Q: What does r²SCAN+rVV10 give for CaAu2F12 in C2, no. 5?
A: The unit cell volume (Z = 2) is 419.7 Å³ and the volume per atom is 13.99 Å³.

Task: estimate the optPBE-vdW result for SrLaPd2As2 in Imm2, no. 44.
Answer: unit cell volume 564.5 Å³, number of formula units Z 4 and volume per atom 23.52 Å³